Task: estimate the r²SCAN+rVV10 result for BiYLaAs (R3m).
Answer: resistivity–mean free path product along the worst axis 99.9 ×10⁻¹⁶ Ω m²

Q: What does r²SCAN give for Zr2IrZn6 (P-3m1)?
A: The resistivity–mean free path product along the worst axis is 32.0 ×10⁻¹⁶ Ω m².

Q: What does r²SCAN give for RhLa2Ge3 (Pmm2)?
A: The resistivity–mean free path product along the worst axis is 50.7 ×10⁻¹⁶ Ω m².

Task: estimate the r²SCAN result for InNi2Lu2 (Cmmm).
Answer: resistivity–mean free path product along the worst axis 29.2 ×10⁻¹⁶ Ω m²

Q: What does r²SCAN give for In2AuZr3 (P4/mmm)?
A: The resistivity–mean free path product along the worst axis is 19.5 ×10⁻¹⁶ Ω m².

Q: What does r²SCAN give for Sn2RhMg6 (P-62m)?
A: The resistivity–mean free path product along the worst axis is 22.9 ×10⁻¹⁶ Ω m².

Q: What does r²SCAN give for Ag3PtMg6 (P21/m)?
A: The resistivity–mean free path product along the worst axis is 15.6 ×10⁻¹⁶ Ω m².

Task: estimate the r²SCAN result for Cu10Ni2Ca (Fmmm).
Answer: resistivity–mean free path product along the worst axis 13.2 ×10⁻¹⁶ Ω m²

Task: estimate the r²SCAN result for Mo4VTi3 (Immm).
Answer: resistivity–mean free path product along the worst axis 7.56 ×10⁻¹⁶ Ω m²

Q: What does r²SCAN+rVV10 give for W2NbSe4S2 (R3m)?
A: The resistivity–mean free path product along the worst axis is 664 ×10⁻¹⁶ Ω m².

Task: estimate the r²SCAN result for InRhNd (P-62m).
Answer: resistivity–mean free path product along the worst axis 24.5 ×10⁻¹⁶ Ω m²

Task: estimate the r²SCAN result for Pd12La2Si7 (P-3).
Answer: resistivity–mean free path product along the worst axis 33.4 ×10⁻¹⁶ Ω m²

Q: What does r²SCAN give for terbium tetraboride (P4/mbm)?
A: The resistivity–mean free path product along the worst axis is 41.1 ×10⁻¹⁶ Ω m².

Task: estimate the r²SCAN result for Cu10HfCa (Pmmm).
Answer: resistivity–mean free path product along the worst axis 17.6 ×10⁻¹⁶ Ω m²

Q: What does r²SCAN give for GaAuMn2 (P4/mmm)?
A: The resistivity–mean free path product along the worst axis is 20.4 ×10⁻¹⁶ Ω m².

Task: estimate the r²SCAN+rVV10 result for BaSb2As (C2/m).
Answer: resistivity–mean free path product along the worst axis 244 ×10⁻¹⁶ Ω m²